* SrPdAuSi2 in I-4m2: vdW-DF2 bulk elastic modulus 69 GPa
* PtGe2(110) (Pnnm)/BeS(110) (F-43m) interface: r²SCAN+rVV10 (remark: this method failed a lab check: work of separation) work of interfacial separation 0.355 J m-2